First-principles data

r2SCAN predicts that AuBiNb6 in #51 has a unit cell volume of 327.7 Å³ and a number of atoms in the cell of 16.

r2SCAN predicts that Fe6GaZn in #225 has a unit cell volume of 385.6 Å³ and a number of formula units Z of 4.

r2SCAN+rVV10 gives C2H4N6O2 in #15 a unit cell volume of 1061 Å³ and a number of atoms in the cell of 112.

PBEsol gives BaSeSrTe in #160 a unit cell volume (hexagonal axes) of 426.8 Å³ and a number of formula units Z of 3.

r2SCAN gives Al2Ga4InP7 in #160 a unit cell volume (hexagonal axes) of 885.8 Å³ and a number of atoms in the cell of 42.

r2SCAN predicts that Fe2Co3Al5 in R-3m has a unit cell volume (hexagonal axes, 30 atoms) of 342.0 Å³ and a volume per atom of 11.40 Å³.

MS2 predicts that Au2Ho in #139 has a unit cell volume of 119.1 Å³ and a number of atoms in the cell of 6.

r2SCAN predicts that ordered AlP0.25As0.25Sb0.5 in #121 has a unit cell volume of 810.8 Å³, a number of atoms in the cell of 32 and a volume per atom of 25.34 Å³.

r2SCAN predicts that LiMg3Zr4N8 in P-4m2 has a unit cell volume of 182.9 Å³ and a number of formula units Z of 1.

r2SCAN gives BiOTi2 in #65 a unit cell volume (16 atoms) of 321.6 Å³ and a volume per atom of 20.10 Å³.

r2SCAN+rVV10 gives Cu4YZn2 in #139 a unit cell volume (14 atoms) of 199.4 Å³.

r2SCAN+rVV10 predicts that LaOSr in #12 has a unit cell volume of 896.2 Å³, a number of atoms in the cell of 24 and a volume per atom of 37.34 Å³.